| Crystal | Space group | System | Theory | Remark | Result |
|---|---|---|---|---|---|
| monoclinic Mg2Ga5 | C2/m | - | DFT-r2SCAN | - | Ga 4s electron count per atom (filled states) 1.3; occupied Ga 4s band center relative to the Fermi level -5.63 eV; Ga 4p electron count per atom (filled states) 2.2; occupied Ga 4p band center relative to the Fermi level -3.83 eV |
| orthorhombic HgCdTe2 | Pmn2_1 | Te-on-Hg antisite defect | r2SCAN+rVV10 with HSE06 band edges | - | (2+/+) level relative to the valence band maximum 0.00 eV; (2+/+) level's depth below the conduction band minimum 0.72 eV; (+/0) level relative to the valence band maximum 0.14 eV; (+/0) level's depth below the conduction band minimum 0.58 eV |
| orthorhombic CdZnO2 | Pna2_1 | O vacancy, on the 4a site, fractional coordinates 0.06, 0.61, 0.36 | r2SCAN with HSE06 band edges | further charges may be stable | (2+/0) level relative to the valence band maximum 1.22 eV; (2+/0) level's depth below the conduction band minimum 0.38 eV |
| hexagonal RbPbP | P6_3mc | - | DFT (LDA) | doubtful: it includes the strain energy of another functional's geometry | ΔH_f -0.29 eV per atom |